Cs3Nb(O2)4 in I-42m was studied in r²SCAN, where its ion-clamped dielectric constant equals 2.81, its wavenumber of the lowest optical phonon at the Γ point equals 41 cm^-1 and its top of the phonon spectrum at Γ with the LO–TO correction applied equals 908 cm^-1.
CsBi3S5 in Pnma, #62 was studied in r²SCAN, where its ion-clamped dielectric constant equals 8.55.
Within HSE, Ca2(CN2)F2 in P-1, #2 is found to have an ion-clamped dielectric constant of 2.77, a wavenumber of the lowest optical phonon at the Γ point of 167 cm^-1 and a top of the phonon spectrum at Γ with the LO–TO correction applied of 2202 cm^-1.
Within r²SCAN, LiBH4 in P213 is found to have an ion-clamped dielectric constant of 2.55, a wavenumber of the lowest optical phonon at the Γ point of 54 cm^-1, a top of the phonon spectrum at Γ with the LO–TO correction applied of 2488 cm^-1 and a mean polar phonon frequency of 158 cm^-1.